Calculated properties

Fm-3m Cu(100) on P63/mmc Sr(0001), fit 2; r²SCAN+rVV10; interfacial work of separation 1.90 J/m^2; shortest nearest-neighbor distance across the interface 2.76 angstrom; work function difference (Cu minus Sr) 1.79 eV
ordered Hf0.5Zr0.5O2 [Pc], W–Ga defect pair (WHf–GaHf), ordered mixed crystal; hybrid DFT (HSE06) (remark: a level of Ga_Hf–W_Hf may be missing); pair binding energy (positive means attraction) for Ga_Hf^0 + W_Hf^+2 -> (Ga_Hf–W_Hf)^+2 0.39 eV; pair binding energy (positive means attraction) for Ga_Hf^-1 + W_Hf^+2 -> (Ga_Hf–W_Hf)^+1 0.69 eV; pair binding energy (positive means attraction) for Ga_Hf^-1 + W_Hf^+1 -> (Ga_Hf–W_Hf)^0 0.42 eV; pair binding energy (positive means attraction) for Ga_Hf^-1 + W_Hf^0 -> (Ga_Hf–W_Hf)^-1 0.05 eV; pair binding energy (positive means attraction) for Ga_Hf^-1 + W_Hf^-1 -> (Ga_Hf–W_Hf)^-2 0.00 eV
tetragonal Pt7YGe2 [I4/mmm]; DFT (r2SCAN); Ge 4p orbital occupancy per atom 2.8; centroid of the occupied Ge 4p PDOS (EF = 0) -5.12 eV
monoclinic SnGa4Te7 [Pc]; hybrid DFT (HSE06); calculated energy band gap 1.69 eV
Mg30AlSnO32 [P4/mmm]; r²SCAN shifted to the HSE06 gap; α_direct at λ = 589 nm 0.30 per μm
rhombohedral Pt2PdRh4 [R-3m]; DFT (r2SCAN); logarithmic derivative of the magnetic moment with respect to volume 20.2; bulk modulus 242 GPa
hexagonal CdCaAsH [P63mc]; DFT (r2SCAN); calculated minimum direct band gap 1.640 eV
Fe2Ni9Zn [P4/mmm]; DFT (r2SCAN); modulus of rigidity (G) 99.7 GPa; Young modulus 257 GPa; Poisson coefficient 0.29; D_calc 8.97 g/cm^3; bulk modulus 204 GPa; AU 1.0
trigonal YLa2As3 [P-3m1]; r²SCAN+rVV10; Vzz at the La nucleus -0.10 ×10²¹ V/m²; EFG asymmetry parameter η at the La site 0.00; La quadrupolar coupling constant CQ (absolute value) 0.477 MHz; La NQR frequency ν_NQR (highest line) 0.102 MHz; Vzz at the Y nucleus 0.06 ×10²¹ V/m²; EFG asymmetry parameter η at the Y site 0.00
cubic In2Y6N [Fm-3m], In-site Ge (GeIn), site fraction 1/8; DFT (r2SCAN) (remark: doubtful); energy of substitution 0.24 eV
monoclinic Bi5S7 [C2/m]; r²SCAN+rVV10; DOS at the Fermi level (SOC included) 0.27 per eV per atom
WMo2Cr [P4mm]; DFT (r2SCAN); W 5d projected DOS at the Fermi level (states/eV per W atom) 0.27; Mo 4d projected DOS at the Fermi level (states/eV per Mo atom) 0.37; Cr 3d projected DOS at the Fermi level (states/eV per Cr atom) 0.59
rhombohedral ScEr3K4O8 [R-3m], K-site Ba (BaK), at (0.5, 0, 0) on a 9e lattice site; r²SCAN with HSE06 band edges (remark: further charges may be stable); N_unpaired (q = +1) 0.00; N_unpaired (q = 0) 1
orthorhombic C8H16CuN2O5 [Pmmn]; r²SCAN+rVV10; Vzz at the N nucleus -6.34 ×10²¹ V/m²; EFG asymmetry parameter η at the N site 0.10; N quadrupolar coupling constant CQ (absolute value) 3.14 MHz; N NQR frequency ν_NQR (highest line) 2.43 MHz; Vzz at the Cu nucleus -12.5 ×10²¹ V/m²; EFG asymmetry parameter η at the Cu site 0.95
β-BiKSe2, mobile holes (h⁺); r²SCAN + spin-orbit coupling (remark: The undoped crystal's own electrons and holes change the coefficient by 10 μV/K or more up to 10¹⁹ per cm³ at 900 K, and the second set's often at heavier doping and lower temperature too. Those values, of which some even have their sign reversed, hang on the gap, and on giving electrons and holes the same relaxation time. r2SCAN usually makes a gap too narrow. HSE06 gives these bands a gap of 1.17 eV); thermopower at 900 K for a doping level of 1e+18 cm⁻³ -11 μV/K; thermopower at 900 K for a doping level of 1e+19 cm⁻³ 604 μV/K; thermopower at 900 K for a doping level of 1e+20 cm⁻³ 440 μV/K; thermopower at 900 K for a doping level of 1e+21 cm⁻³ 240 μV/K
rhombohedral PdNi5 [R32]; DFT (PBEsol); net magnetization 0.60 μB/atom